Calculations on Au2In7Sn (space group P1) with DFT-r2SCAN yield a conventional cell volume of 249.5 Å³ and a number of formula units Z of 1.
With vdW-DF2, we obtain for CdHg3Te4 (space group R3m) a conventional cell volume (hexagonal axes) of 975.6 Å³, a number of formula units Z of 3 and a volume per atom of 40.65 Å³.
Calculations on ordered Sn0.125Ge0.625Si0.25 (space group R3m) with HSE12 yield a conventional cell volume (hexagonal axes) of 562.4 Å³, a number of atoms in the cell of 24 and a volume per atom of 23.43 Å³.
Calculations on Y2InGaN4 (space group Amm2) with DFT-r2SCAN yield a conventional cell volume (16 atoms) of 252.0 Å³ and a volume per atom of 15.75 Å³.
With DFT-r2SCAN, we obtain for Ca2Pt6Ge3 (space group P-62m) a conventional cell volume (11 atoms) of 201.9 Å³.
With DFT-HSE06, we obtain for Rb3KIn4Sb4H4 (space group R3m) a conventional cell volume (hexagonal axes) of 1467 Å³, a number of atoms in the cell of 48 and a volume per atom of 30.55 Å³.
With DFT-r2SCAN, we obtain for LiBeH3 (space group C2/c) a conventional cell volume of 312.8 Å³ and a number of formula units Z of 8.
Calculations on NiTeSe (space group P3m1) with r2SCAN+SOC yield a conventional cell volume of 62.46 Å³, a number of atoms in the cell of 3 and a volume per atom of 20.82 Å³.
With DFT-r2SCAN, we obtain for UBe14C8 (space group P-3m1) a conventional cell volume (23 atoms) of 169.7 Å³.
Calculations on HgSbS3 (space group Cmc21) with r2SCAN+D3(BJ) yield a conventional cell volume of 467.0 Å³, a number of formula units Z of 4 and a volume per atom of 23.35 Å³.
With DFT-r2SCAN, we obtain for Hf2ZrIrAu2Al3 (space group Amm2) a conventional cell volume of 321.9 Å³ and a number of formula units Z of 2.
With MACE-MPA-0 (machine-learned potential), we obtain for HfGaS2 (space group R-3m) a conventional cell volume (hexagonal axes) of 311.8 Å³, a number of atoms in the cell of 12 and a volume per atom of 25.98 Å³.